Compound; Space group; System; Theory; Result
ordered K₀.₈Na₀.₂H; R3̄m, rhombohedral; -; r²SCAN; "energy above hull 22 meV/atom; cohesive energy 1.88 eV/atom; density 1.48 g/cm³"
Al₈HfY₃; P3m1, trigonal; -; r²SCAN; "absorption of a small sphere in water (400 to 700 nm) 11 μm²/μm³; absorption of a small sphere in water (700 to 1350 nm) 4.6 μm²/μm³"
Al₂RhRu; P4/mmm, tetragonal; -; r²SCAN; "elastic constant (C11) 391 GPa; elastic constant (C12) 135 GPa; elastic constant (C13) 133 GPa; elastic constant (C33) 386 GPa; elastic constant (C44) 129 GPa; elastic constant (C66) 133 GPa"
Na2Cd3(P2O7)2; P-1; electrons; HSE06+SOC; "highest power factor over relaxation time (300 K) 2.9 ×10¹⁰ W/(m K² s); highest power factor over relaxation time (600 K) 7.9 ×10¹⁰ W/(m K² s); highest power factor over relaxation time (900 K) 14 ×10¹⁰ W/(m K² s)"
ZnSr₂SbAs; Cmc2₁, orthorhombic; -; r2SCAN+rVV10 and r2SCAN; "electron Frohlich coupling 0.372; electron polaron binding 8.0 meV; electron polaron mass 0.15 m_e; hole Frohlich coupling 0.681; hole polaron binding 14 meV; hole polaron mass 0.38 m_e"
IrMg₂P; Amm2, orthorhombic; 193Ir Mössbauer spectrum; r²SCAN; isomer shift against Ir metal (Ir) 0.54 mm/s
germanium selenide; R3̄m, rhombohedral; -; r2SCAN+rVV10; states at the Fermi level 0.027 per eV per atom
ReTb₂C₂; Pnma, orthorhombic; -; r²SCAN; "elastic constant (C44) 53.5 GPa; elastic constant (C55) 91.2 GPa; elastic constant (C66) 68.7 GPa"